First-principles data

Q: What does r²SCAN give for a (110)-oriented surface of Ti<sub>3</sub>TaN<sub>4</sub> (Pm-3m, No. 221) (a half-occupied layer of Ti<sub>2</sub>N<sub>2</sub> termination above TiTaN<sub>2</sub>)?
A: The workfunction is 2.98 eV.